DFT results

Formula	Space group	Method	Remark	Result
TiMo3Te8	P-3m1	r2SCAN+D4	-	total magnetic moment per formula unit 0.00 μB
Co5Pt4	I4/mmm	r2SCAN	-	magnetic moment 11.48 μB per formula unit
PdPt2S6	P3m1	r2SCAN+rVV10	-	net magnetic moment 0.00 μB/formula unit
hexagonal Y4ZnN3	P63/mmc, hexagonal	PBEsol	the magnetic order is undecided	net magnetic moment 0.59 μB/formula unit
pseudobrookite Fe2TiO5	-	r2SCAN+U	-	magnetic moment 0.00 μB per formula unit
triclinic Bi7As9O24	P1, triclinic	r2SCAN	-	magnetic moment 0.00 μB/formula unit
cubic CsInCl3	Fm-3m, cubic	r2SCAN	-	total spin moment per formula unit 0.00 μB
monoclinic Ag2GeS3	Cc, monoclinic	r2SCAN	-	magnetic moment per formula unit 0.00 μB
rhombohedral LiPbF3	R3c, rhombohedral	r2SCAN+rVV10	-	total spin moment 0.00 μB/formula unit
monoclinic Tl2Mn2SnSe6	C2/m, monoclinic	r2SCAN+rVV10	-	magnetic moment per formula unit 8.00 μB
TmBi2O4I	P4/mmm	PBEsol	other calculations of this phase find no net moment	total magnetic moment per formula unit 2.0 μB
monoclinic Rb2PbPuS4	P2/m, monoclinic	r2SCAN+rVV10	-	magnetic moment 0.00 μB/formula unit